{"compound": "defect chalcopyrite CdIn2Se4", "space_group": "I-4", "method": "vdW-DF-cx", "volume of the unit cell [Å³]": 396.5, "number of atoms in the cell": 14}
{"compound": "Ag2NiBr6", "space_group": "R-3, #148", "method": "r²SCAN+rVV10", "volume of the unit cell (hexagonal axes, 27 atoms) [Å³]": 689.6, "volume per atom [Å³]": 25.54}
{"compound": "MoCoNi", "space_group": "P3m1, #156", "method": "EAM (force field)", "volume of the unit cell [Å³]": 39.13, "number of atoms in the cell": 3}
{"compound": "KAuTe", "space_group": "P6_3/mmc, #194", "method": "optB86b-vdW", "volume of the unit cell (Z = 2) [Å³]": 184.4}